Simulation summary

* Hg3Sc2Sb4 (P-43m), at 1 GPa: PBE calculated band gap 0.4 eV
* AlRu2Ni (F-43m): PBE (remark: doubtful: it includes the strain energy of another functional's geometry) heat of formation -0.1 eV per atom
* Ta2TiSi6 (001) (C222), 19.8 Å slab: PET-MAD-S 1.6 (machine-learned potential) specific surface energy 2.3 J/m²
* BeWO4 (F-43m): r²SCAN ρ 3.58 g/cm^3, E_hull (compound itself excluded from the hull) 45 meV per atom, cohesive energy per atom 6.34 eV per atom